DFT results

Compound & Symmetry & System & Theory & Average volume per atom [Å³ per atom] \\
\hline
YPd$_2$Au$_4$ & I4/mmm & - & r2SCAN meta-GGA & 18 \\
Ca3Pd4P4 & Pmmm & - & r2SCAN meta-GGA & 18 \\
Ba$_3$AuO$_4$ & Pmma & - & r2SCAN meta-GGA & 19 \\
SrSi0.125Ge0.875O3 & C2/c & random alloy & r2SCAN meta-GGA & 16 \\